First-principles data

Formula & Functional & Remark & Normal component of the film's electronic dielectric tensor \\
\hline
LaAlO3 (01-12) [R-3c]/Ir (100) [Fm-3m] stack & r²SCAN+rVV10 & this method missed its lab check & 4.44 \\
Pbam PbZrO3(001), distorted by relaxation, on Fm-3m VN(100) & r²SCAN+rVV10 & this method missed its lab check & 5.73 \\